Simulation summary

[DFT (PBEsol)] HfNb₃CN₃ (space group #221): conventional cell volume (8 atoms) = 86.83 Å³, volume per atom = 10.85 Å³
[DFT (PBEsol)] Sr₂Ag₂NiO₂Se₂ (space group #139): unit cell volume (18 atoms) = 312.6 Å³